Crystal & Space group & System & Method & Result \\
\hline
alpha-arsenic telluride & C2/m, No. 12 & -3% axial strain in the [001] direction & r2SCAN+D3(BJ)+SOC & E(ε) − E(0) 3.045 meV atom⁻¹; stress along the uniaxial loading direction (positive for tension) -1.115 GPa \\
ScPt$_{6}$Ag & P4/mmm, No. 123 & biaxially strained by +0.8% in the (001) plane & MACE-MPA-0 (machine-learned potential) & E(ε) − E(0) 1.257 meV atom⁻¹; average in-plane normal stress (+ tensile, − compressive) 1.536 GPa \\
ordered SnSe$_{0.5}$S$_{1.5}$ & R$\bar{3}$m, No. 166 & biaxially strained by +2.4% in the (0001) plane & DFT (PBEsol) & E(ε) − E(0) 7.075 meV atom⁻¹; average in-plane normal stress (+ tensile, − compressive) 1.885 GPa \\
YNiAuZn & R3m & +2.25% biaxial strain in the (0001) plane, other dimensions held & SevenNet-l3i5 (machine-learned potential) & E(ε) − E(0) 13.22 meV atom⁻¹; average in-plane normal stress (+ tensile, − compressive) 4.769 GPa \\